Simulation summary

Calculations on In2Au3Sb (C2/m, no. 12) with PBEsol (remark: doubtful) yield a near-Fermi-level density of states (DOS, window half-width ≈ 0.4 eV) of 0.383 states/eV per atom.
Calculations on Li3P7 (P212121) with r2SCAN yield a hole effective mass along the a axis of 1.1 mₑ, an effective hole mass along the crystallographic c axis of 2.5 mₑ and an effective mass of holes in the b direction of 3.0 mₑ.